DFT results

| Formula | Symmetry | System | Method | Remark | Result |
|---|---|---|---|---|---|
| HgCdTeSe | R3m | In on Cd's site | hybrid DFT (HSE06) | - | transition level above valence band (+1/0) 0.40 eV; transition level below conduction band (+1/0) 0.00 eV |
| c-boron nitride | - | S–vacancy complex (S_N–V_N) | hybrid DFT (HSE06) | S_N–v_N can rearrange into a lower defect | transition level above valence band (+2/+1) 3.29 eV; transition level below conduction band (+2/+1) 2.50 eV |
| ZnGaAsS | R3m | substitutional N impurity at the S site | r2SCAN with HSE06 band edges | - | transition level above valence band (0/-1) 0.04 eV; transition level below conduction band (0/-1) 1.87 eV |
| CdInSbTe | R3m | substitutional Li impurity at the Cd site | hybrid DFT (HSE06) | - | transition level above valence band (0/-1) 0.03 eV; transition level below conduction band (0/-1) 0.78 eV |
| CdZnGe2P4 | I-4 | substitutional In impurity at the Cd site | DD-RSH-CAM | - | transition level above valence band (+1/0) 1.89 eV; transition level below conduction band (+1/0) 0.02 eV |
| HfO2 | Pca21 | In on Hf's site | hybrid DFT (HSE06) | the host may rearrange around In_Hf(+1) | transition level above valence band (+1/0) 0.47 eV; transition level below conduction band (+1/0) 5.62 eV |
| cubic zinc indium sulfide | Fd-3m | native In interstitial | r2SCAN with HSE06 band edges | further charges may be stable | transition level above valence band (+3/+2) 1.40 eV; transition level below conduction band (+3/+2) 0.96 eV; transition level above valence band (+2/+1) 1.55 eV; transition level below conduction band (+2/+1) 0.81 eV; transition level above valence band (+1/-1) 2.27 eV; transition level below conduction band (+1/-1) 0.09 eV |
| NaRhZrO4 | Imma | substitutional Nb impurity at the Zr site | hybrid DFT (HSE06) | - | transition level above valence band (+1/0) 1.88 eV; transition level below conduction band (+1/0) 1.20 eV; transition level above valence band (0/-1) 2.29 eV; transition level below conduction band (0/-1) 0.79 eV |